Calculated properties

Zn<sub>2</sub>Pd (C2/c) by DFT (r2SCAN) → quadrupole coupling size (Zn) 10.8 MHz, highest NQR line (Zn) 2.87 MHz
Rh<sub>6</sub>RuMn (P4/mmm) by DFT (r2SCAN) → quadrupole coupling size (Ru) 13.3 MHz, highest NQR line (Ru) 3.83 MHz
ZnTi<sub>8</sub>Sb<sub>2</sub> (C2/m) by DFT (r2SCAN) → quadrupole coupling size (Sb) 80.2 MHz, highest NQR line (Sb) 23.7 MHz
V<sub>2</sub>HfNa<sub>3</sub>S<sub>6</sub> (C2/m) by DFT (r2SCAN) → quadrupole coupling size (V) 5.89 MHz, highest NQR line (V) 1.22 MHz